Calculated properties

formula, space group, experiment, theory, result
tetragonal CuAg3Zn4, P4/mmm, -, DFT (r2SCAN), unscreened Drude plasma frequency ħω_p 8.97 eV; minimum unscreened plasma energy over polarizations 8.51 eV; lowest plasmon energy 10.63 eV; plasmonic figure of merit −ε′/ε″ at 633 nm 2.0; fraction of incident sunlight absorbed by an opaque specimen 18 %; luminous transmittance of a 10 nm thick film 39 %
RuO2, Pa-3, "RuO2 (P42/mnm): plasma energy 5.22 eV (Drude term of Drude-Lorentz fit, bulk)", DFT (r2SCAN), unscreened Drude plasma frequency ħω_p 2.62 eV; lowest plasmon energy 10.99 eV; plasmonic figure of merit −ε′/ε″ at 633 nm 0.67; fraction of incident sunlight absorbed by an opaque specimen 49 %; luminous transmittance of a 10 nm thick film 58 %; mean imaginary part of the interband dielectric function from 800 to 2500 nm 35